## In2TiO3 (Pnma)
r2SCAN+U results
elastic constant (C11): 56.3 GPa
elastic constant (C12): 28.3 GPa
elastic constant (C13): 15.8 GPa
elastic constant (C22): 68.4 GPa
elastic constant (C23): 28.1 GPa
elastic constant (C33): 52.4 GPa

## Na3MoO3F3 (R3)
HSE06 results
calculated least direct gap: 5.75 eV
calculated band gap with spin-orbit coupling: 5.58 eV

## a-Se41S31Te15As13
r2SCAN+rVV10 results
remark: a learned potential made the glass; its conductivities tend to be high
Cahill-Pohl minimum thermal conductivity at 300 K: 0.26 W/(m K)
Cahill-Pohl minimum thermal conductivity at high temperature: 0.27 W/(m K)
longitudinal speed of sound: 2.22 km/s
transverse speed of sound: 1.18 km/s

## NbAuBi (I4/mmm)
r2SCAN results
colour CIELAB (L*): 76
colour CIELAB (a*): 0.00
colour CIELAB (b*): -3
colour CIELAB (C*): 3

## NaAgVBr6 (C2)
r2SCAN+U+rVV10 results
nearest neighbours (V–Br): 2.46 Å
nearest neighbours (Ag–Br): 2.62 Å
nearest neighbours (Na–Br): 2.92 Å

## AgIn(Te0.75S0.25)2 (I-42d), random alloy
r2SCAN+rVV10 results
mixing energy: 16.7 meV/atom
interaction parameter: 0.178 eV per shared site
density: 5.80 g/cm³
volume above Vegard's law: -0.5 %

## BaNd2ZnO5 (I4/mcm), evaluated at temperature T = 300 K
r2SCAN results
cubic forces at classical thermal displacements percent of harmonic: 16
four phonon percent of heat carrying phonons scattering: 9
tunnelling percent of conductivity: 15

## amorphous Ca0.6Zr0.4O1.4 on GaN
r2SCAN with hybrid band edges results
remark: a learned potential made the glass; this method failed a lab check: barrier for electrons
electron barrier: 1.89 eV

## monoclinic InTaO4, Cu on the Ta site (Cu_Ta), site fraction 1/4
PBEsol results
substitution energy: 12.05 eV

## GdYCo4B4 (P4/mmm)
r2SCAN results
volume: 11.9 Å³/atom

## Ca4NiSn8 (Pmm2)
r2SCAN results
volume: 26.2 Å³/atom

## Mg5Ag4 (P63/mcm)
r2SCAN results
mean Bader basin volume (Mg): 6.8 Å³
mean Bader basin volume (Ag): 33.6 Å³